HSEsol+SOC run on ScPtCuAl (space group F-43m) finished: unit-cell volume = 241.5 Å³, number of atoms in the cell = 16
WC run on K2Te (space group Fm-3m) finished: unit-cell volume (12 atoms) = 535.2 Å³
r²SCAN run on CsCl-type MnHg finished: unit-cell volume = 36.50 Å³, number of formula units Z = 1
GGA-PBEsol run on TaNb2W2Ti (space group #65) finished: unit-cell volume = 199.9 Å³, number of atoms in the cell = 12
HSE run on Tl2CS3 (space group C2/c) finished: unit-cell volume (24 atoms) = 730.3 Å³, volume per atom = 30.43 Å³
GGA-PBEsol run on CsCl-type TiRe finished: unit-cell volume (Z = 1) = 29.28 Å³, volume per atom = 14.64 Å³
HSE run on Ba3Y4O9 (space group #146) finished: unit-cell volume (hexagonal axes) = 812.6 Å³, number of atoms in the cell = 48, volume per atom = 16.93 Å³
r2SCAN+rVV10 run on Bi (bismuth) (space group #88) finished: unit-cell volume = 592.6 Å³, number of atoms in the cell = 16
GGA-PBEsol run on NiFe (space group #187) finished: unit-cell volume = 21.47 Å³, number of atoms in the cell = 2, volume per atom = 10.74 Å³
SevenNet-l3i5 (machine-learned potential) run on Nb2B (space group #160) finished: unit-cell volume (hexagonal axes) = 255.4 Å³, number of formula units Z = 6, volume per atom = 14.19 Å³
GGA-PBE run on Ta2NbAlCN3 (space group Pmm2) finished: unit-cell volume = 83.73 Å³, number of atoms in the cell = 8
GGA-PBEsol run on Ti2WCu (space group #123) finished: unit-cell volume = 59.37 Å³, number of formula units Z = 1
r2SCAN+rVV10 run on Cd7Zn2S8Cl2 (space group #115) finished: unit-cell volume (19 atoms) = 458.8 Å³, volume per atom = 24.15 Å³
MS-PBEl run on BSiGeP (space group #9) finished: unit-cell volume = 257.5 Å³, number of atoms in the cell = 16
r²SCAN run on Ni3AlH (space group #221) finished: unit-cell volume = 45.75 Å³, number of atoms in the cell = 5, volume per atom = 9.150 Å³
PBE+D3(BJ) run on CuSnO2 (space group P4mm) finished: unit-cell volume = 61.04 Å³, number of formula units Z = 1, volume per atom = 15.26 Å³
PET-MAD-S 1.6 (machine-learned potential) run on Cd2Pb4Sn6Te10SeS (space group #1) finished: unit-cell volume = 777.6 Å³, number of formula units Z = 1
SevenNet-0 (machine-learned potential) run on MgRuO4 (space group #88) finished: unit-cell volume = 280.5 Å³, number of atoms in the cell = 24
HSE run on Mg2SnSiP4 (space group #82) finished: unit-cell volume = 365.1 Å³, number of formula units Z = 2
SCAN run on TiCo2NiSi5 (space group #156) finished: unit-cell volume = 117.8 Å³, number of formula units Z = 1
r2SCAN+rVV10 run on Bi2SnSe4 (space group R-3m) finished: unit-cell volume (hexagonal axes, 21 atoms) = 597.2 Å³, volume per atom = 28.44 Å³
GGA-PBE run on SnSi3 (space group #115) finished: unit-cell volume (4 atoms) = 95.57 Å³
r²SCAN run on orthorhombic tungsten phosphide finished: unit-cell volume = 116.3 Å³, number of atoms in the cell = 8, volume per atom = 14.54 Å³
GGA-PBEsol run on Sc2GeSe (space group #194) finished: unit-cell volume = 162.2 Å³, number of atoms in the cell = 8, volume per atom = 20.27 Å³
PET-MAD-S 1.6 (machine-learned potential) run on Si2GeP4 (space group #11) finished: unit-cell volume = 311.3 Å³, number of atoms in the cell = 14
r²SCAN run on Ba2TiPbO6 (space group #38) finished: unit-cell volume (20 atoms) = 292.3 Å³
GGA-PBEsol run on AuMnSb (space group P4/nmm) finished: unit-cell volume (Z = 2) = 112.3 Å³
GGA-PBEsol run on K3B2Ta2NbO12 (space group #38) finished: unit-cell volume (Z = 2) = 525.2 Å³
r2SCAN+rVV10 run on BiBS3 (space group #148) finished: unit-cell volume (hexagonal axes, 30 atoms) = 666.0 Å³
r²SCAN run on Mg3AsN (space group #194) finished: unit-cell volume (20 atoms) = 308.0 Å³
TM run on TiRu2P2 (space group I4/mmm) finished: unit-cell volume = 139.7 Å³, number of atoms in the cell = 10
r2SCAN+rVV10 run on BaAgP (space group #187) finished: unit-cell volume (Z = 1) = 77.28 Å³